We ran DFT (r2SCAN) on triclinic chromium(III) selenide (P-1) and found that its product of resistivity and electron mean free path along the least favourable axis is 212 ×10⁻¹⁶ Ω m² and its spin polarization P of the electric current is 100 %.
When trigonal AgZnGaF6 (P-31c) is calculated with hybrid DFT (HSE06), the calculated band gap is 4.12 eV.
When Nd2SiO4Se (Pbcm) (at 300 K) is calculated with DFT (r2SCAN), the κL is 2.6 W/mK, the lattice contribution to thermal conductivity in the isotopically pure limit is 2.6 W/mK, the lattice thermal conductivity at a crystallite size of 100 nm is 2.0 W/mK, the lattice thermal diffusivity αL is 1.3 mm²/s, the ρc_v is 2.04 MJ/(m³ K) and the heat-capacity-weighted relative anharmonic linewidth (% of phonon frequency) is 1.6.
When spinel Lu2MgS4 is calculated with a calculation of effective masses (r2SCAN on HSE06's structure, without spin-orbit coupling), the DOS effective mass of electrons mde is 0.45 m0, the hole density-of-states effective mass is 2.58 m0, the average hole effective mass is 1.12 m0, the minimum CB to CB+1 separation ΔE_min around the CBM is 0.41 eV, the m*e along the lightest axis is 0.47 m0 and the largest principal value of the conduction-band effective mass tensor is 0.47 m0.
When tetragonal Li2BaCoO4 (I-42m) is calculated with r2SCAN+U, the volume is 13.0 Å³/atom.
We ran DFT (r2SCAN) on Ti4InC3 (P63/mmc) and found that its reflectivity at 450 nm is 45 %, its reflectivity at 550 nm is 51 %, its reflectivity at 633 nm is 53 % and its reflectivity at 650 nm is 54 %.
When inverse perovskite Sr3SnO is calculated with r2SCAN+rVV10 (remark: may be too low, without LO-TO splitting), the largest phonon frequency in the Brillouin zone is 361 1/cm.
When Mo2Al8Si (C2/m) is calculated with DFT (r2SCAN), the interband ε2 averaged over 800–2500 nm is 25.
We ran r2SCAN and r2SCAN+rVV10 on orthorhombic Bi3GaS6 (Cmc2_1) and found that its refractive index for light polarized along the a axis is 3.364, its refractive index nb (E ∥ b) is 3.276 and its refractive index for polarisation parallel to the c-axis is 3.313.
When orthorhombic Ca2Pt2As (Immm) is calculated with DFT (r2SCAN), the CIELAB lightness L* is 76, the CIELAB red-green coordinate a* is 2, the b* value is 14 and the chroma in the CIE L*a*b* colour space is 15.
When Ruddlesden-Popper Sr2MnO4 is calculated with r2SCAN+U, the square root of the per-axis mean-square displacement (MSD) of Sr at 0 K is 0.037 Å, the square root of the per-axis mean-square displacement (MSD) of Mn at 0 K is 0.034 Å and the square root of the per-axis mean-square displacement (MSD) of O at 0 K is 0.057 Å.
We ran r2SCAN+rVV10 on ThS2(100) covered by Ni3P(100) and found that its shortest distance across the interface is 2.19 Å and its interfacial dipole shift is -0.498 eV.
When tetragonal LaZnGa3 (I-4m2) is calculated with DFT (r2SCAN), the volume is 19.8 Å³/atom.
We ran HSEsol on a (010) surface slab of In5P4Sb (about 11 Å thick ({110} on the underlying cubic axes), with As for the outermost P) and found that its IP is 4.91 eV.
We ran r2SCAN+U shifted to the HSE06 gap on monoclinic CrNb2O6 (C2/c) and found that its E_onset (direct absorption, α = 1/μm) is 2.81 eV, its calculated absorption onset relative to the band gap is 0.05 eV, its E_onset (direct absorption, α = 10/μm) is 3.07 eV, its 589 nm absorption coefficient due to k-conserving transitions is 0.00 per μm and its maximum theoretical PV efficiency for a 0.5-micrometer-thick absorber (direct absorption only) is 6.9 %.
When tetragonal Ti6VTc3O20 (I4_1md) is calculated with r2SCAN+U, the E_f is -2.75 eV per atom.
We ran r2SCAN+SOC on Hf2MnCo6 (Fmmm) and found that its orbital contribution to the Hf magnetic moment with spins oriented along the c axis is -0.024 μ_B.
We ran DFT (r2SCAN) on Y2RuIr3Si4 (P-4m2) and found that its DOS at EF is 0.43 per eV per atom.
When trigonal CaAcPuO6 (P-31c) is calculated with DFT (r2SCAN), the E above hull is 2 meV atom⁻¹, the energy of cohesion is 5.91 eV per atom, the D_calc is 6.84 g/cm3 and the E_form (SOC) is -3.106 eV per atom.
We ran DFT (r2SCAN) on trigonal Hf3NbAl2 (P-3m1) and found that its cell length a is 4.794 Å, its length of lattice vector c is 5.742 Å, its D_calc is 9.912 g/cm3 and its mean nearest-neighbour distance is 2.813 Å.
We ran DFT (r2SCAN) on trigonal La3ON2 (P-3m1) and found that its Fermi-level DOS projected onto La 5d orbitals (per eV per La atom) is 0.34, its Fermi-level DOS projected onto La 4f orbitals (per eV per La atom) is 0.051, its Fermi-level DOS projected onto N 2p orbitals (per eV per N atom) is 0.037 and its Fermi-level DOS projected onto O 2p orbitals (per eV per O atom) is 0.024.
We ran r2SCAN+rVV10 on BaCaZnBi2 (Cmc21) (at 600 K) and found that its cubic anharmonicity of the forces at classical thermal amplitudes as a percentage of the harmonic term is 30, its % of heat-carrying phonon scattering from 4ph processes is 16 and its coherence contribution to lattice thermal conductivity in percent is 15.
When the 99Ru Mössbauer spectrum of Zr4MnRu3 (P4/mmm) is calculated with DFT (r2SCAN), the mean isomer shift δ with respect to metallic ruthenium is -0.02 mm/s.
When a vanadium substitutional on Sc in rhombohedral scandium iodide (R-3) is calculated with r2SCAN+rVV10 with HSE06 band edges, the ZPL energy for electron capture by the 0 charge state is 1.57 eV, the reorganisation energy λ for electron capture by a centre of charge 0 is 0.28 eV, the mean phonon energy of the q → q − 1 electron-capture transition with q = 0 is 20 meV, the lower bound on the Huang–Rhys factor S for electron capture in charge state 0 is 13.9, the classical energy barrier to non-radiative electron capture by the defect in charge state 0 is 1.47 eV and the photoluminescence peak energy for radiative recombination of a conduction-band electron with the defect in charge state 0 is 1.29 eV.
We ran DFT (r2SCAN) on La2YGa (Cmcm) and found that its DOS at EF is 0.93 per eV per atom.
When triclinic C12H18Mn3N4O18 (P-1) is calculated with r2SCAN+U+rVV10, the volume is 9.2 Å³/atom.
We ran DFT (r2SCAN) on trigonal YMgCuP2 (P3m1) (remark: signs depend on the cell's orientation) and found that its NLO coefficient d33 is -29.1 pm/V, its NLO coefficient d22 is 20.7 pm/V and its NLO coefficient d31 is -14.6 pm/V.
We ran DFT (r2SCAN) on tetragonal Y2PdAl (P4/mmm) and found that its closest Y–Pd contact distance is 3.03 Å and its closest Y–Al contact distance is 3.13 Å.
We ran r2SCAN with HSE06 band edges on Si(i) in diamond cubic silicon (in the growth that favours it most) (remark: further charges may be stable) and found that its energy of formation for net charge +2 with the electron chemical potential at the VBM is 2.71 eV, its energy of formation for net charge +1 with the electron chemical potential at the VBM is 3.46 eV, its energy of formation for net charge 0 with the electron chemical potential at the VBM is 4.08 eV, its energy of formation for net charge -1 with the electron chemical potential at the VBM is 5.19 eV and its energy of formation for net charge -2 with the electron chemical potential at the VBM is 6.94 eV.
When Br(S) in monoclinic Rb6InP3S14 (C2/c) (site 8f at 0.07 0.05 0.35, in the growth that favours it most) is calculated with r2SCAN+rVV10 with HSE06 band edges, the energy of formation for net charge +1 with the electron chemical potential at the VBM is 0.03 eV, the energy of formation for net charge 0 with the electron chemical potential at the VBM is 1.56 eV and the energy of formation for net charge -1 with the electron chemical potential at the VBM is 3.37 eV.
When orthorhombic Li3RuCl8 (C222) is calculated with DFT (r2SCAN), the net magnetic moment μ is 0.00 μ_B/atom.
We ran hybrid DFT (HSE06) on monoclinic LiZrO(PO4) (C2/c) and found that its calculated lowest direct bandgap is 6.21 eV and its bandgap calculated with spin–orbit coupling (SOC) is 6.18 eV.